Formula  Symmetry  Theory  Result
C11H23FeN2SSi2  P-1  r²SCAN+rVV10  EFG tensor eigenvalue V_zz for Fe -7.06 ×10²¹ V/m²; (V_xx − V_yy)/V_zz at the Fe site 0.48; EFG tensor eigenvalue V_zz for S -2.01 ×10²¹ V/m²; (V_xx − V_yy)/V_zz at the S site 0.48; absolute value of the nuclear quadrupole coupling constant of sulfur 3.37 MHz; highest zero-field quadrupole resonance frequency of the S nuclei 1.75 MHz
SrBiCoRuO6  Pc  r²SCAN+U  EFG tensor eigenvalue V_zz for Sr 3.82 ×10²¹ V/m²; (V_xx − V_yy)/V_zz at the Sr site 0.61; absolute value of the nuclear quadrupole coupling constant of strontium 28.1 MHz; highest zero-field quadrupole resonance frequency of the Sr nuclei 4.55 MHz; EFG tensor eigenvalue V_zz for Bi -20.3 ×10²¹ V/m²; (V_xx − V_yy)/V_zz at the Bi site 0.40